Simulation summary

Within vdW-DF-C09, the (11-20) surface of Zr4Sb2AsP [P-3m1] (3.8 Å film) is found to have a density of states within about 0.2 eV of the Fermi level of 0.573 states/eV per atom.
Within r²SCAN+rVV10, tetragonal Ag<sub>6</sub>TaVS<sub>8</sub> [P-4m2] is found to have a gap slope with pressure of 32.3 meV/GPa, a computed gap slope with log volume of -0.86 eV and a hydrostatic bulk modulus of 26.5 GPa.
Within PET-MAD-S 1.6 (machine-learned potential), tetragonal CuYTe<sub>2</sub> [I-42d] is found to have an elastic constant C11 of 52.32 GPa, an elastic constant C12 of 42.55 GPa, an elastic constant C13 of 43.51 GPa, an elastic constant C33 of 42.60 GPa and an elastic constant C44 of 7.67 GPa.
orthorhombic LiZnAsO<sub>4</sub>·H<sub>2</sub>O [Pna2<sub>1</sub>] was studied in r2SCAN, where its rms displacement at 298 K (Li, a) equals 0.136 Å, its rms displacement at 298 K (Li, b) equals 0.127 Å, its rms displacement at 298 K (Li, c) equals 0.117 Å, its rms displacement at 298 K (Zn, a) equals 0.110 Å, its rms displacement at 298 K (Zn, b) equals 0.107 Å and its rms displacement at 298 K (Zn, c) equals 0.103 Å.
CB electrons in rhombohedral TlBiTe<sub>2</sub> [R-3m] was studied in r²SCAN+SOC (remark: The undoped crystal's own electrons and holes change the coefficient by 10 μV/K or more up to 10¹⁹ per cm³ at 300 K, up to 10¹⁹ at 600 K and up to 10²⁰ at 900 K, and the second set's often at heavier doping and lower temperature too. Those values hang on the gap, and on giving electrons and holes the same relaxation time. r2SCAN usually makes a gap too narrow. HSE06 gives these bands a gap of 0.05 eV), where its Seebeck coefficient at 300 K (doping 1e+18 per cm³) equals -50 μV/K, its Seebeck coefficient at 300 K (doping 1e+19 per cm³) equals -171 μV/K, its Seebeck coefficient at 300 K (doping 1e+20 per cm³) equals -76 μV/K and its Seebeck coefficient at 300 K (doping 1e+21 per cm³) equals -27 μV/K.
Within r2SCAN, tetragonal Ag<sub>3</sub>CuS<sub>2</sub> [I4<sub>1</sub>/a] is found to have a distance to the next valence band of 0.00 eV.
Within r2SCAN, orthorhombic YHfNi<sub>10</sub> [Pmmm] is found to have a site moments (Y) of -0.06 μB and a site moments (Hf) of -0.08 μB.
Within HSE06 with r²SCAN's spin-orbit shift, the 2D heterostructure BN/PdSe<sub>2</sub> is found to have a computed lower sheet's gap of 2.25 eV and a computed upper sheet's gap of 5.65 eV.
The (10-11) surface of Y4MgAg2Zn [R-3m] (ending in half a plane of Mg over Y) was studied in r2SCAN, where its outer atoms move out from slab middle (Mg) equals -0.01 Å.
triclinic Sc<sub>2</sub>FeGa<sub>3</sub> [P-1] was studied in r2SCAN, where its electrons per atom (filled shells, Sc 3d) equals 1.9, its band centre from the Fermi level (filled shells, Sc 3d) equals -1.81 eV, its electrons per atom (filled shells, Fe 3d) equals 6.7, its band centre from the Fermi level (filled shells, Fe 3d) equals -2.44 eV, its electrons per atom (filled shells, Ga 4s) equals 1.1 and its band centre from the Fermi level (filled shells, Ga 4s) equals -6.86 eV.
A (10-10) slab of hexagonal Hf<sub>5</sub>CuBi<sub>3</sub> [P6<sub>3</sub>/mcm] was studied in r2SCAN, where its work function equals 4.06 eV.
Within r²SCAN and r²SCAN+rVV10, monoclinic BaAg<sub>2</sub>SnSe<sub>2</sub>S<sub>2</sub> [C2] is found to have a static dielectric constant of 12.2.
Within r2SCAN, Cd2OSe [Pnma] is found to have a states at the Fermi level of 0.006 per eV per atom.
Within Eliashberg theory (on r²SCAN's linear response, with PBEsol's spin-orbit correction), MgIr3O8 [Cmmm] (spin-orbit: if heavy) is found to have a superconducting temperature by isotropic Eliashberg theory in r2SCAN, with any correction for spin-orbit coupling of 0.0 K, a superconducting temperature by anisotropic Eliashberg theory in r2SCAN, with any correction for spin-orbit coupling of 0.0 K, an electron-phonon coupling λ of 0.25, a logarithmic mean energy of the phonons that couple of 46.0 meV, a Sommerfeld coefficient γ in r2SCAN, with any correction for spin-orbit coupling of 16.44 mJ/(mol K²) and a product of λ and the phonons' mean square energy in r2SCAN, with any correction for spin-orbit coupling of 832 meV².
Within HSE06, monoclinic RbKFe<sub>2</sub>I<sub>8</sub> [C2/m] is found to have a sizes of the largest moments within atomic spheres (Fe) of 3.88 μB and a sizes of the largest moments within atomic spheres (I) of 0.13 μB.
Within PET-OMat-S (machine-learned potential), CaTe [F-43m] is found to have a mean lattice thermal conductivity at 300 K of 3.321 W/(m K) and a mean lattice thermal conductivity at 300 K with a single isotope of each element of 3.376 W/(m K).